DFT results

Within r2SCAN+rVV10, Ba3Pd4Bi2As2 (P-3m1) is found to have a quadrupole coupling size (As) of 91.9 MHz and a highest NQR line (As) of 45.9 MHz.

Be12SiB6 (Pmm2) was studied in r2SCAN meta-GGA, where its width of the hyperbolic range of photon energy equals 0.00 eV, its chroma C* equals 10, its lightness L* equals 58, its redness a* equals 8, its yellowness b* equals -5 and its least plasma energy over polarisations equals 2.68 eV.

Within r2SCAN meta-GGA, NiRh3Ga2 (P4/mmm) is found to have a magnetic moment of 0.31 μB/atom.

Within PET-MAD-S 1.6 (machine-learned potential), Mo6IrAl (Pm-3) (remark: without LO-TO splitting) is found to have a highest zone-center phonon of 320 cm-1.

Palladium on the calcium site in Ca2PdO4 (Pbam) (atomic chemical potentials pinned by the products of host decomposition) was studied in r2SCAN with HSE06 band edges (remark: further charges may be stable), where its formation energy with Fermi level in mid gap equals 0.57 eV.

CdS (R3m) was studied in r2SCAN meta-GGA, where its static dielectric constant equals 9.0. Experimentally, CdS (hexagonal, P63mc) has a static permittivity of 8.9 (single crystal).

Within HSE06 hybrid DFT, Hf5TiS6 (P-62m) (-1% (0001) biaxial strain) is found to have a lowest optical phonon at the zone centre (negative if imaginary) of 136.3 cm⁻¹.

Within r2SCAN+rVV10, amorphous tin indium silicon hafnium oxide (In/(Sn+In+Si+Hf) = 0.31, Si/(Sn+In+Si+Hf) = 0.23, Hf/(Sn+In+Si+Hf) = 0.09) (remark: a learned potential made the glass) is found to have a density of 6.02 g/cm³.

Nb3Sb(PO4)6 (R3) was studied in r2SCAN meta-GGA (remark: without LO-TO splitting), where its highest zone-center phonon equals 1234 cm-1.

Within r2SCAN+rVV10, In2ZrF6 (C2/m) is found to have a hydrostatic bulk modulus of 16.9 GPa.

Within r2SCAN meta-GGA, K3Ca2RuO6 (C2/m) is found to have an electron density of states mass of 17 m_e, an effective density of conduction states at 300 K of 1.7e+21 per cm³, a distance to the next conduction band of its spin of 0.00 eV, a hole mass of 8.5 m_e, a hole density of states mass of 12 m_e and an effective density of valence states at 300 K of 1.1e+21 per cm³.

Al3NP2 (P3m1) (keeping the Ga3NP2 lattice) was studied in PET-OMat-S (machine-learned potential), where its elastic constant C44 equals 42.97 GPa, its Poisson's ratio (Hill average) equals 0.282, its longitudinal speed of sound in a polycrystal equals 7.577 km/s, its transverse speed of sound in a polycrystal equals 4.172 km/s and its elastic Debye temperature equals 530.7 K.

Within BEEF-vdW, ZrOsGa (P-62m) is found to have a density of states within about 0.2 eV of the Fermi level of 0.254 states/eV per atom.

Within r2SCAN+rVV10, C5H9DyN2O8 (C2221) is found to have a mean Bader basin volume (N) of 17.4 Å³, a mean Bader basin volume (H) of 4.6 Å³, a mean Bader basin volume (Dy) of 12.9 Å³, a mean Bader basin volume (C) of 6.4 Å³ and a mean Bader basin volume (O) of 15.3 Å³.

BaSrSi4 (Pnma) was studied in r2SCAN meta-GGA, where its mean Bader basin volume (Ba) equals 28.0 Å³, its mean Bader basin volume (Sr) equals 21.7 Å³ and its mean Bader basin volume (Si) equals 29.9 Å³.

hexagonal barium titanium selenide (-2% [0001] uniaxial strain) was studied in DFT (PBEsol) (remark: doubtful), where its density of states within about 0.2 eV of the Fermi level equals 0.396 states/eV per atom.

LiNbO3-type LiUO3 was studied in r2SCAN+U, where its sizes of spin moments (with spin-orbit coupling, U) equals 0.86 μB.

Pd6Au5Te (Immm) was studied in r2SCAN meta-GGA, where its mean interband ε2 from 800 to 2500 nm equals 44.

Within r2SCAN meta-GGA, BaMg9In3 (C2/m) is found to have an absorption of a small sphere in water (400 to 700 nm) of 10 μm²/μm³ and an absorption of a small sphere in water (700 to 1350 nm) of 2.5 μm²/μm³.

Within r2SCAN meta-GGA, Pd5HgS (P4/mmm) is found to have a width of the hyperbolic range of photon energy of 0.00 eV, a chroma C* of 2, a lightness L* of 81, a redness a* of 0.00, a yellowness b* of 2 and a least plasma energy over polarisations of 2.98 eV.

C11H13NO3S (P-1) was studied in r2SCAN+rVV10 shifted to the HSE06 gap, where its refractive index at long wavelengths equals 1.74, its electronic permittivity equals 3.02, its refractive index at 589 nm equals 1.77, its birefringence at long wavelengths equals 0.349, its birefringence at 589 nm equals 0.391 and its Abbe number equals 27.

Within r2SCAN meta-GGA, Rb2AgBrF8 (Immm) is found to have an electrons per atom (filled shells, F 2p) of 5.5 and a band centre from the valence band top (filled shells, F 2p) of -2.73 eV.

Within r2SCAN+rVV10, Rb2(NH2)Cl (Pnma) is found to have a formation energy of -1.05 eV/atom.

Within r2SCAN meta-GGA, Y3ZrN4 (C2/m) is found to have a resistivity at 300 K of 17.4 μΩ cm.